| Compound | Space group | Functional | Result |
|---|---|---|---|
| Na2Au2Si | C2/c | r²SCAN | imaginary part of the dielectric constant due to interband transitions at 0.5 eV 49; imaginary part of the dielectric constant due to interband transitions at 0.75 eV 35; imaginary part of the dielectric constant due to interband transitions at 1 eV 23; imaginary part of the dielectric constant due to interband transitions at 1.25 eV 16; imaginary part of the dielectric constant due to interband transitions at 1.5 eV 13; imaginary part of the dielectric constant due to interband transitions at 2 eV 11 |
| Cu₄RbSe₃ | P4/mmm | r²SCAN | imaginary part of the dielectric constant due to interband transitions at 3 eV 2.8; imaginary part of the dielectric constant due to interband transitions at 5 eV 7.2 |
| shandite-type Ni3Sn2S2 | R-3m | r²SCAN | imaginary part of the dielectric constant due to interband transitions at 0.5 eV 57; imaginary part of the dielectric constant due to interband transitions at 0.75 eV 34; imaginary part of the dielectric constant due to interband transitions at 1 eV 25; imaginary part of the dielectric constant due to interband transitions at 1.25 eV 25; imaginary part of the dielectric constant due to interband transitions at 1.5 eV 21; imaginary part of the dielectric constant due to interband transitions at 2 eV 16 |
| PtRhZr | P6₃/mmc | r²SCAN | imaginary part of the dielectric constant due to interband transitions at 3 eV 21; imaginary part of the dielectric constant due to interband transitions at 5 eV 17 |
| ordered Ba₀.₇₅Ca₀.₂₅Zn₂ | P3m1 | r²SCAN | imaginary part of the dielectric constant due to interband transitions at 0.5 eV 67; imaginary part of the dielectric constant due to interband transitions at 0.75 eV 47; imaginary part of the dielectric constant due to interband transitions at 1 eV 48; imaginary part of the dielectric constant due to interband transitions at 1.25 eV 35; imaginary part of the dielectric constant due to interband transitions at 1.5 eV 24; imaginary part of the dielectric constant due to interband transitions at 2 eV 21 |
| La2Ni3PtSn4 | P-4m2 | r²SCAN | imaginary part of the dielectric constant due to interband transitions at 3 eV 9.8; imaginary part of the dielectric constant due to interband transitions at 5 eV 7.9 |
| RhMg₂ | P6̄2m | r²SCAN | imaginary part of the dielectric constant due to interband transitions at 0.5 eV 22; imaginary part of the dielectric constant due to interband transitions at 0.75 eV 23; imaginary part of the dielectric constant due to interband transitions at 1 eV 24; imaginary part of the dielectric constant due to interband transitions at 1.25 eV 20; imaginary part of the dielectric constant due to interband transitions at 1.5 eV 20; imaginary part of the dielectric constant due to interband transitions at 2 eV 18 |
| Ga₄InAu | C2/m | r²SCAN | imaginary part of the dielectric constant due to interband transitions at 3 eV 10; imaginary part of the dielectric constant due to interband transitions at 5 eV 2.4 |
| RhTa₂S₆ | C2/m | r2SCAN+rVV10 | imaginary part of the dielectric constant due to interband transitions at 0.5 eV 10; imaginary part of the dielectric constant due to interband transitions at 0.75 eV 9.5; imaginary part of the dielectric constant due to interband transitions at 1 eV 5.0; imaginary part of the dielectric constant due to interband transitions at 1.25 eV 4.0; imaginary part of the dielectric constant due to interband transitions at 1.5 eV 4.3; imaginary part of the dielectric constant due to interband transitions at 2 eV 5.9 |
| PtPdHfMg | F4̄3m | r²SCAN | imaginary part of the dielectric constant due to interband transitions at 0.5 eV 106; imaginary part of the dielectric constant due to interband transitions at 0.75 eV 74; imaginary part of the dielectric constant due to interband transitions at 1 eV 22; imaginary part of the dielectric constant due to interband transitions at 1.25 eV 10; imaginary part of the dielectric constant due to interband transitions at 1.5 eV 6.1; imaginary part of the dielectric constant due to interband transitions at 2 eV 5.6 |
| AlCu₂YGe | I4mm | r²SCAN | imaginary part of the dielectric constant due to interband transitions at 0.5 eV 15; imaginary part of the dielectric constant due to interband transitions at 0.75 eV 15; imaginary part of the dielectric constant due to interband transitions at 1 eV 26; imaginary part of the dielectric constant due to interband transitions at 1.25 eV 18; imaginary part of the dielectric constant due to interband transitions at 1.5 eV 15; imaginary part of the dielectric constant due to interband transitions at 2 eV 13 |
| Sn₂In₅ | C2/m | r²SCAN | imaginary part of the dielectric constant due to interband transitions at 0.5 eV 148; imaginary part of the dielectric constant due to interband transitions at 0.75 eV 65; imaginary part of the dielectric constant due to interband transitions at 1 eV 45; imaginary part of the dielectric constant due to interband transitions at 1.25 eV 38; imaginary part of the dielectric constant due to interband transitions at 1.5 eV 32; imaginary part of the dielectric constant due to interband transitions at 2 eV 25 |